Calculated properties

With r2SCAN+rVV10, we obtain for KC4O3SF9 [P-1] an electron effective mass parallel to the layers of 2.2 m_e, a me* (DOS) of 3.1 m_e, an effective density of states in the conduction band at room temperature of 1.4e+20 per cm³, a spacing of the two lowest CBs of 0.01 eV, a mh of 18 m_e and a hole eff. mass (in-plane) of 12 m_e. Calculations on MnPdBr6 [C2/m] with r2SCAN+U+rVV10 yield an electron effective mass parallel to the layers of 0.62 m_e, a me* (DOS) of 1.5 m_e, an effective density of states in the conduction band at room temperature of 4.5e+19 per cm³, a spacing of the two lowest conduction bands in the spin channel of the CBM of 0.27 eV, a mh of 2.1 m_e and a hole eff. mass (in-plane) of 1.4 m_e. Calculations on AlBr3 [C2/m] with r2SCAN+rVV10 yield an electron effective mass parallel to the layers of 0.98 m_e, a me* (DOS) of 1.5 m_e, an effective density of states in the conduction band at room temperature of 4.6e+19 per cm³, a spacing of the two lowest CBs of 0.53 eV, a mh of 1.4 m_e and a hole eff. mass (in-plane) of 1.6 m_e. Calculations on GeHTe [P-1] with r2SCAN+rVV10 yield an electron effective mass parallel to the layers of 0.094 m_e, a me* (DOS) of 0.42 m_e, an effective density of states in the conduction band at room temperature of 6.9e+18 per cm³, a spacing of the two lowest CBs of 0.41 eV, a mh of 0.33 m_e and a hole eff. mass (in-plane) of 0.22 m_e. With r2SCAN+U+rVV10, we obtain for SrVI4 [C2/m] an electron effective mass parallel to the layers of 1.8 m_e, a me* (DOS) of 6.2 m_e, an effective density of states in the conduction band at room temperature of 3.9e+20 per cm³, a spacing of the two lowest conduction bands in the spin channel of the CBM of 0.03 eV, an E_CBM(opposite spin) − E_CBM of 0.36 eV and a mh of 4.4 m_e. Calculations on MgMnI4 [C2/m] with r2SCAN+U+rVV10 yield an electron effective mass parallel to the layers of 0.99 m_e, a me* (DOS) of 4.0 m_e, an effective density of states in the conduction band at room temperature of 2e+20 per cm³, a spacing of the two lowest conduction bands in the spin channel of the CBM of 0.39 eV, a mh of 1.1 m_e and a hole eff. mass (in-plane) of 0.77 m_e. With r2SCAN+rVV10, we obtain for TlNF [P21/c] an electron effective mass parallel to the layers of 1.3 m_e, a me* (DOS) of 2.1 m_e, an effective density of states in the conduction band at room temperature of 7.7e+19 per cm³, a spacing of the two lowest CBs of 0.00 eV, a mh of 2.8 m_e and a hole eff. mass (in-plane) of 2.0 m_e. With r2SCAN+rVV10, we obtain for ScOI [C2/m] an electron effective mass parallel to the layers of 1.3 m_e, a me* (DOS) of 3.6 m_e, an effective density of states in the conduction band at room temperature of 1.7e+20 per cm³, a spacing of the two lowest CBs of 0.01 eV, a mh of 0.78 m_e and a hole eff. mass (in-plane) of 0.52 m_e. Calculations on C12H12ClCuN4O4S4 [P-1] with r2SCAN+rVV10 yield an electron effective mass parallel to the layers of 8.2 m_e, a me* (DOS) of 6.3 m_e, an effective density of states in the conduction band at room temperature of 3.9e+20 per cm³, a spacing of the two lowest CBs of 0.00 eV, a mh of 8.1 m_e and a hole eff. mass (in-plane) of 5.4 m_e.